Computed values

Cr5B6 (chromium boride) [No. 65] by DFT-PBEsol → total magnetic moment 0.00 μB per formula unit
fergusonite yttrium niobate by r2SCAN+U → magnetic moment per formula unit 0.00 μB
BaF2HMnO2PY2 [No. 186] by DFT (r2SCAN) → total magnetic moment 0.00 μB/formula unit
NbS4 (niobium sulfide) [No. 124] by DFT (r2SCAN) → total magnetic moment per formula unit 0.00 μB
Gd3InO [Pm-3m] by DFT-PBEsol (remark: other calculations of this phase find no net moment) → net magnetic moment 21.32 μB per formula unit
Cr2GeC [R-3m] by DFT (r2SCAN) → magnetic moment 0.00 μB per formula unit
Sc2IrIn8 [P4/mmm] by DFT (r2SCAN) → magnetic moment per formula unit 0.00 μB
TiNi2Cu intermetallic [No. 59] by r2SCAN+rVV10 → net magnetic moment 0.00 μB/formula unit